Calculated properties

* film of Sc(0001) on W-terminated WC(0001) (tungsten carbide structure): r2SCAN+rVV10 spacing 2.49 Å